First-principles data

At the r2SCAN level, LiTa₂C₃ (C2/m) shows a ρ of 10.12 g/cm3, an E_compound − E_competing phases of 358 meV atom⁻¹, an E_coh per atom of 6.85 eV per atom and a density of states at the Fermi level of 0.40 per eV per atom. According to r2SCAN, calcium sulfate (Cmcm) has a ρ of 2.73 g/cm3, an E_compound − E_competing phases of 40 meV atom⁻¹ and an E_coh per atom of 5.09 eV per atom. Measurements on CaSO4 (Cmcm) find a density of 2.96 g/cm³ (CaSO4 II (anhydrite)) and a cohesive energy of 2887.8 kJ/mol, or 4.9883 eV per atom (298.15 K, enthalpy of atomisation at 298 K). At the r2SCAN+rVV10 level, NaNi2AlO6 (P312) shows a ρ of 3.91 g/cm3 and an E_coh per atom of 4.94 eV per atom. According to r2SCAN+rVV10, RbTa₂AsS₂ (P6₃/mmc) has a ρ of 8.34 g/cm3 and a density of states at the Fermi level of 0.15 per eV per atom. At the r2SCAN level, Na₃Mn₄Sb₄ (I4mm) shows a ρ of 4.45 g/cm3, an E_coh per atom of 2.79 eV per atom and a density of states at the Fermi level of 0.344 per eV per atom. At the r2SCAN level, A15 Mo3Sn (Pm-3n) shows a ρ of 10.22 g/cm3, an E_compound − E_competing phases of 55 meV atom⁻¹, an E_coh per atom of 4.98 eV per atom and a density of states at the Fermi level of 0.55 per eV per atom. At the r2SCAN level, Ti₂Ir₂Al (I4/mmm) shows a ρ of 11.65 g/cm3, an E_coh per atom of 6.37 eV per atom and a density of states at the Fermi level of 0.27 per eV per atom. At the r2SCAN level, CaMg₂Ag₂Ge₃ (P4̄m2) shows a ρ of 5.23 g/cm3, an E_coh per atom of 3.16 eV per atom and a density of states at the Fermi level of 0.31 per eV per atom. At the r2SCAN level, Rb₂TlAlH₆ (Fm3̄m) shows a ρ of 4.27 g/cm3, an E_compound − E_competing phases of 69 meV atom⁻¹ and an E_coh per atom of 2.30 eV per atom. According to r2SCAN, LiIrS₂ (P3̄m1) has a ρ of 6.87 g/cm3 and an E_compound − E_competing phases of -7 meV atom⁻¹. At the r2SCAN+rVV10 level, CsInPo2 (I4/mcm) shows a ρ of 6.73 g/cm3, an E_compound − E_competing phases of -65 meV atom⁻¹ and an E_coh per atom of 2.83 eV per atom. At the r2SCAN level, BiAlO₃ (Pbcm) shows a ρ of 6.39 g/cm3, an E_compound − E_competing phases of 43 meV atom⁻¹ and an E_coh per atom of 5.15 eV per atom. Experiment gives BiAlO3 (perovskite, R3c) a density of 8.201 g/cm³ (from unit-cell volume).